tetragonal MnCoSi$_{2}$ (P4/mmm)
functional: r2SCAN
size of the Co NMR quadrupolar coupling C$_{Q}$: 22.2 MHz
highest-frequency Co NQR line: 4.75 MHz
Si-site V$_{zz}$: 1.56 ×10²¹ V/m²
(V$_{xx}$ − V$_{yy}$)/V$_{zz}$ at the Si site: 0.60

tetragonal Ba$_{2}$Tb$_{2}$Cu$_{2}$Ti$_{2}$O$_{11}$ (P4/mmm)
functional: r²SCAN+U
size of the Cu NMR quadrupolar coupling C$_{Q}$: 52.6 MHz
highest-frequency Cu NQR line: 26.3 MHz
Ti-site V$_{zz}$: -4.33 ×10²¹ V/m²
(V$_{xx}$ − V$_{yy}$)/V$_{zz}$ at the Ti site: 0.00
size of the Ti NMR quadrupolar coupling C$_{Q}$: 25.9 MHz
highest-frequency Ti NQR line: 5.55 MHz

rhombohedral LiLu(CO$_{3}$)$_{2}$ (R$\bar{3}$)
functional: r2SCAN
size of the O NMR quadrupolar coupling C$_{Q}$: 7.56 MHz
highest-frequency O NQR line: 2.03 MHz

monoclinic MgV$_{2}$O$_{6}$ (C2/c)
functional: r2SCAN
size of the V NMR quadrupolar coupling C$_{Q}$: 4.86 MHz
highest-frequency V NQR line: 1.03 MHz

orthorhombic CsAuS (Cmcm)
functional: r²SCAN+rVV10
size of the S NMR quadrupolar coupling C$_{Q}$: 20.3 MHz
highest-frequency S NQR line: 10.2 MHz

monoclinic Rb$_{3}$Sc$_{2}$TiTe$_{6}$ (C2/m)
functional: r²SCAN+rVV10
size of the Ti NMR quadrupolar coupling C$_{Q}$: 43.0 MHz
highest-frequency Ti NQR line: 9.14 MHz

tetragonal BaMgInGe$_{2}$ (I$\bar{4}$m2)
functional: r2SCAN
size of the Mg NMR quadrupolar coupling C$_{Q}$: 1.29 MHz
highest-frequency Mg NQR line: 0.388 MHz
In-site V$_{zz}$: 2.42 ×10²¹ V/m²
(V$_{xx}$ − V$_{yy}$)/V$_{zz}$ at the In site: 0.00
size of the In NMR quadrupolar coupling C$_{Q}$: 45.1 MHz
highest-frequency In NQR line: 7.52 MHz

Ca5Pd2Ge (I4/mcm)
functional: r2SCAN
size of the Ge NMR quadrupolar coupling C$_{Q}$: 9.15 MHz
highest-frequency Ge NQR line: 1.52 MHz

orthorhombic Ca$_{8}$Al$_{2}$Ge (Immm)
functional: r2SCAN
size of the Ge NMR quadrupolar coupling C$_{Q}$: 37.8 MHz
highest-frequency Ge NQR line: 6.03 MHz

trigonal CrMnFe (P$\bar{3}$m1)
functional: r2SCAN
size of the Mn NMR quadrupolar coupling C$_{Q}$: 10.1 MHz
highest-frequency Mn NQR line: 3.04 MHz
Fe-site V$_{zz}$: 2.69 ×10²¹ V/m²
(V$_{xx}$ − V$_{yy}$)/V$_{zz}$ at the Fe site: 0.00

monoclinic Rb2Li2USe4 (C2/m)
functional: r²SCAN+rVV10
size of the Li NMR quadrupolar coupling C$_{Q}$: 0.035 MHz
highest-frequency Li NQR line: 0.018 MHz

tetragonal HfVN (P4/nmm)
functional: r2SCAN
size of the V NMR quadrupolar coupling C$_{Q}$: 0.447 MHz
highest-frequency V NQR line: 0.096 MHz
N-site V$_{zz}$: -0.02 ×10²¹ V/m²